First-principles data

According to r²SCAN, Ni7SnP2 (I4/mmm) has a mean Bader basin volume V$_{Bader}$ of Ni of 11.3 Å^3, a mean Bader basin volume V$_{Bader}$ of Sn of 15.2 Å^3 and a mean Bader basin volume V$_{Bader}$ of P of 13.1 Å^3. According to r²SCAN, Hf$_{2}$TaBi (P4/mmm) has a mean Bader basin volume V$_{Bader}$ of Hf of 17.3 Å^3, a mean Bader basin volume V$_{Bader}$ of Ta of 23.0 Å^3 and a mean Bader basin volume V$_{Bader}$ of Bi of 27.8 Å^3. According to r²SCAN+rVV10, BaAgP (P$\bar{6}$m2) has a mean Bader basin volume V$_{Bader}$ of Ba of 26.4 Å^3, a mean Bader basin volume V$_{Bader}$ of Ag of 23.2 Å^3 and a mean Bader basin volume V$_{Bader}$ of P of 27.7 Å^3. According to r²SCAN+rVV10, AlGeTe (R$\bar{3}$m) has a mean Bader basin volume V$_{Bader}$ of Al of 9.2 Å^3, a mean Bader basin volume V$_{Bader}$ of Ge of 27.9 Å^3 and a mean Bader basin volume V$_{Bader}$ of Te of 47.2 Å^3. According to r²SCAN+rVV10, C$_{4}$H$_{8}$N$_{10}$O$_{2}$ (P$\bar{1}$) has a mean Bader basin volume V$_{Bader}$ of C of 6.4 Å^3, a mean Bader basin volume V$_{Bader}$ of H of 3.3 Å^3, a mean Bader basin volume V$_{Bader}$ of O of 17.5 Å^3 and a mean Bader basin volume V$_{Bader}$ of N of 12.6 Å^3. According to r²SCAN, Y$_{3}$AsO$_{7}$ (Cmcm) has a mean Bader basin volume V$_{Bader}$ of Y of 12.2 Å^3, a mean Bader basin volume V$_{Bader}$ of As of 6.2 Å^3 and a mean Bader basin volume V$_{Bader}$ of O of 13.4 Å^3. At the r²SCAN level, Mg$_{4}$VPd$_{15}$ (P4/mmm) shows a mean Bader basin volume V$_{Bader}$ of Mg of 5.4 Å^3, a mean Bader basin volume V$_{Bader}$ of V of 10.0 Å^3 and a mean Bader basin volume V$_{Bader}$ of Pd of 18.0 Å^3. According to r²SCAN, Na$_{2}$Mg(SeO$_{4}$)$_{2}$·2H$_{2}$O (P$\bar{1}$) has a mean Bader basin volume V$_{Bader}$ of Na of 8.7 Å^3, a mean Bader basin volume V$_{Bader}$ of Mg of 4.7 Å^3, a mean Bader basin volume V$_{Bader}$ of H of 1.5 Å^3, a mean Bader basin volume V$_{Bader}$ of Se of 8.2 Å^3 and a mean Bader basin volume V$_{Bader}$ of O of 16.1 Å^3. According to r²SCAN, AgInTiS$_{3}$ (Cmcm) has a mean Bader basin volume V$_{Bader}$ of Ag of 23.7 Å^3, a mean Bader basin volume V$_{Bader}$ of In of 20.8 Å^3, a mean Bader basin volume V$_{Bader}$ of Ti of 9.1 Å^3 and a mean Bader basin volume V$_{Bader}$ of S of 25.3 Å^3. At the r²SCAN level, 211 MAX phase V$_{2}$AlC shows a mean Bader basin volume V$_{Bader}$ of V of 10.2 Å^3, a mean Bader basin volume V$_{Bader}$ of Al of 16.6 Å^3 and a mean Bader basin volume V$_{Bader}$ of C of 10.3 Å^3. According to r²SCAN+U+rVV10, CsCrBr$_{3}$ (C2/c) has a mean Bader basin volume V$_{Bader}$ of Cs of 38.0 Å^3, a mean Bader basin volume V$_{Bader}$ of Cr of 12.2 Å^3 and a mean Bader basin volume V$_{Bader}$ of Br of 35.8 Å^3. According to r²SCAN, Ca2Cu3Ge5 (Ibam) has a mean Bader basin volume V$_{Bader}$ of Ca of 13.8 Å^3, a mean Bader basin volume V$_{Bader}$ of Cu of 15.7 Å^3 and a mean Bader basin volume V$_{Bader}$ of Ge of 20.9 Å^3. At the r²SCAN level, AcTiAsO2 (Cmcm) shows a mean Bader basin volume V$_{Bader}$ of Ac of 20.8 Å^3, a mean Bader basin volume V$_{Bader}$ of Ti of 9.3 Å^3, a mean Bader basin volume V$_{Bader}$ of As of 28.1 Å^3 and a mean Bader basin volume V$_{Bader}$ of O of 13.2 Å^3. At the r²SCAN level, YPt$_{2}$ZnAl (I$\bar{4}$m2) shows a mean Bader basin volume V$_{Bader}$ of Y of 15.0 Å^3, a mean Bader basin volume V$_{Bader}$ of Pt of 28.0 Å^3, a mean Bader basin volume V$_{Bader}$ of Zn of 13.3 Å^3 and a mean Bader basin volume V$_{Bader}$ of Al of 6.8 Å^3. At the r²SCAN level, RhAuAl$_{2}$ (P4/mmm) shows a mean Bader basin volume V$_{Bader}$ of Rh of 22.8 Å^3, a mean Bader basin volume V$_{Bader}$ of Au of 23.7 Å^3 and a mean Bader basin volume V$_{Bader}$ of Al of 6.0 Å^3. According to r²SCAN, C14 CaMg$_{2}$ has a mean Bader basin volume V$_{Bader}$ of Ca of 18.2 Å^3 and a mean Bader basin volume V$_{Bader}$ of Mg of 33.3 Å^3. At the r²SCAN level, Zr$_{4}$Mo$_{2}$Ga$_{3}$C$_{3}$ (C2/c) shows a mean Bader basin volume V$_{Bader}$ of Zr of 13.5 Å^3, a mean Bader basin volume V$_{Bader}$ of Mo of 15.1 Å^3, a mean Bader basin volume V$_{Bader}$ of Ga of 20.8 Å^3 and a mean Bader basin volume V$_{Bader}$ of C of 12.2 Å^3. At the r²SCAN level, Hf2FeCo2IrAl2 (P-4m2) shows a mean Bader basin volume V$_{Bader}$ of Hf of 12.4 Å^3, a mean Bader basin volume V$_{Bader}$ of Fe of 17.4 Å^3, a mean Bader basin volume V$_{Bader}$ of Co of 15.7 Å^3, a mean Bader basin volume V$_{Bader}$ of Ir of 25.1 Å^3 and a mean Bader basin volume V$_{Bader}$ of Al of 7.4 Å^3. According to r²SCAN, Y$_{8}$RhCu$_{2}$ (C2/m) has a mean Bader basin volume V$_{Bader}$ of Y of 21.4 Å^3, a mean Bader basin volume V$_{Bader}$ of Rh of 43.1 Å^3 and a mean Bader basin volume V$_{Bader}$ of Cu of 35.3 Å^3. At the r²SCAN+U+rVV10 level, MgInTiCl$_{6}$ (Cc) shows a mean Bader basin volume V$_{Bader}$ of Mg of 5.5 Å^3, a mean Bader basin volume V$_{Bader}$ of In of 31.0 Å^3, a mean Bader basin volume V$_{Bader}$ of Ti of 9.6 Å^3 and a mean Bader basin volume V$_{Bader}$ of Cl of 31.8 Å^3. At the r²SCAN level, TaRhPd (Cmcm) shows a mean Bader basin volume V$_{Bader}$ of Ta of 12.9 Å^3, a mean Bader basin volume V$_{Bader}$ of Rh of 17.2 Å^3 and a mean Bader basin volume V$_{Bader}$ of Pd of 16.1 Å^3. At the r²SCAN level, KTl$_{2}$Sc$_{3}$F$_{12}$ (R$\bar{3}$m) shows a mean Bader basin volume V$_{Bader}$ of K of 19.1 Å^3, a mean Bader basin volume V$_{Bader}$ of Tl of 35.4 Å^3, a mean Bader basin volume V$_{Bader}$ of Sc of 8.1 Å^3 and a mean Bader basin volume V$_{Bader}$ of F of 16.5 Å^3. At the r²SCAN level, HfCo$_{4}$Rh (F$\bar{4}$3m) shows a mean Bader basin volume V$_{Bader}$ of Hf of 12.4 Å^3, a mean Bader basin volume V$_{Bader}$ of Co of 11.7 Å^3 and a mean Bader basin volume V$_{Bader}$ of Rh of 17.3 Å^3. At the r²SCAN level, HfTa$_{5}$ (Cmmm) shows a mean Bader basin volume V$_{Bader}$ of Hf of 15.4 Å^3 and a mean Bader basin volume V$_{Bader}$ of Ta of 19.3 Å^3.